When Li4CuZnSi2 in P-4m2 is calculated with r²SCAN, the conventional cell volume is 102.5 Å³ and the number of atoms in the cell is 8.
We ran GGA-PBE on Cd3HgS2Se2 in Pmm2 and found that its conventional cell volume is 225.1 Å³, its number of formula units Z is 1 and its volume per atom is 28.14 Å³.